DFT results

Task: estimate the r2SCAN + SOC result for As1 Au2 P2 (space group C2/m, #12) (remark: The undoped crystal's own electrons and holes change the coefficient by 10 μV/K or more up to 10²⁰ per cm³ at 300 K, up to 10²⁰ at 600 K and up to 10²⁰ at 900 K, and the second set's often at heavier doping and lower temperature too. Those values, of which some even have their sign reversed, hang on the overlap, and on giving electrons and holes the same relaxation time. r2SCAN can close a real gap. HSE06 gives these bands no gap).
Answer: thermoelectric power of the undoped crystal at 300 K with density-of-states scattering -40 μV K⁻¹, thermoelectric power of the undoped crystal at 600 K with density-of-states scattering -59 μV K⁻¹ and thermoelectric power of the undoped crystal at 900 K with density-of-states scattering -53 μV K⁻¹

Q: What does HSE06 + SOC give for SrCuSbTe3 (space group P21/m)?
A: The thermoelectric power of the undoped crystal at 600 K with density-of-states scattering is -695 μV K⁻¹ and the thermoelectric power of the undoped crystal at 900 K with density-of-states scattering is -442 μV K⁻¹.

Q: What does HSE06 + SOC give for Ge5SeS4 (space group C2/m)?
A: The thermoelectric power of the undoped crystal at 300 K with density-of-states scattering is 245 μV K⁻¹, the thermoelectric power of the undoped crystal at 600 K with density-of-states scattering is 156 μV K⁻¹ and the thermoelectric power of the undoped crystal at 900 K with density-of-states scattering is 124 μV K⁻¹.

Task: estimate the r2SCAN + SOC result for As1 In3 Te4 Zn1 (space group P1, #1) (remark: The undoped crystal's own electrons and holes change the coefficient by 10 μV/K or more up to 10¹⁸ per cm³ at 900 K, and the second set's often at heavier doping and lower temperature too. Those values hang on the gap, and on giving electrons and holes the same relaxation time. r2SCAN usually makes a gap too narrow. HSE06 gives these bands a gap of 1.20 eV).
Answer: thermoelectric power of the undoped crystal at 600 K with density-of-states scattering -769 μV K⁻¹ and thermoelectric power of the undoped crystal at 900 K with density-of-states scattering -510 μV K⁻¹

Task: estimate the HSE06 + SOC result for AgAuF6 (space group R-3).
Answer: thermoelectric power of the undoped crystal at 900 K with density-of-states scattering -25 μV K⁻¹

Task: estimate the HSE06 + SOC result for Ag1 Al2 Au1 O4 (space group P-6m2, #187).
Answer: thermoelectric power of the undoped crystal at 900 K with density-of-states scattering -608 μV K⁻¹

Q: What does HSE06 + SOC give for La1 O1 Se1 (space group Cmce, #64)?
A: The thermoelectric power of the undoped crystal at 900 K with density-of-states scattering is 587 μV K⁻¹.

Task: estimate the HSE06 + SOC result for Bi2TeS5 (space group Cmcm).
Answer: thermoelectric power of the undoped crystal at 300 K with density-of-states scattering -727 μV K⁻¹, thermoelectric power of the undoped crystal at 600 K with density-of-states scattering -502 μV K⁻¹ and thermoelectric power of the undoped crystal at 900 K with density-of-states scattering -368 μV K⁻¹

Task: estimate the HSE06 + SOC result for Sb2 Ta1 (space group C2/m, #12).
Answer: thermoelectric power of the undoped crystal at 300 K with density-of-states scattering -26 μV K⁻¹, thermoelectric power of the undoped crystal at 600 K with density-of-states scattering -34 μV K⁻¹ and thermoelectric power of the undoped crystal at 900 K with density-of-states scattering -28 μV K⁻¹

Task: estimate the HSE06 + SOC result for Cd2 Hg1 S3 (space group Cc, #9).
Answer: thermoelectric power of the undoped crystal at 900 K with density-of-states scattering -821 μV K⁻¹

Q: What does r2SCAN + SOC give for Ag1 S2 Se1 Sr1 Y1 (space group Cmcm, #63)?
A: The thermoelectric power of the undoped crystal at 900 K with density-of-states scattering is -532 μV K⁻¹.

Q: What does r2SCAN + SOC give for Ag1 Au1 In2 O4 (space group P-6m2, #187) (remark: The undoped crystal's own electrons and holes change the coefficient by 10 μV/K or more up to 10²⁰ per cm³ at 300 K, up to 10²¹ at 600 K and up to 10²¹ at 900 K, and the second set's often at heavier doping and lower temperature too. Those values hang on the overlap, and on giving electrons and holes the same relaxation time. r2SCAN can close a real gap. HSE06 gives these bands a gap of 0.59 eV)?
A: The thermoelectric power of the undoped crystal at 300 K with density-of-states scattering is -68 μV K⁻¹, the thermoelectric power of the undoped crystal at 600 K with density-of-states scattering is -63 μV K⁻¹ and the thermoelectric power of the undoped crystal at 900 K with density-of-states scattering is -58 μV K⁻¹.